Computed values

Q: What does HSE06+BSE give for I6 Lu1 Na3 in No. 146 (remark: doubtful)?
A: The binding energy of the lowest direct exciton is 1.042 eV, the energy of the lowest bright exciton is 3.767 eV and the refractive index at 589 nm with excitons is 2.154.